First-principles data

amorphous Co-Ta-Al (18 at.% Ta and 16 at.% Al, balance Co)
functional: r2SCAN
remark: a learned potential made the glass
density ρ: 10.035 g/cm³
mean coordination number: 12.505
bond length averaged over all bonds: 2.614 Å
formation energy: -0.042 eV/atom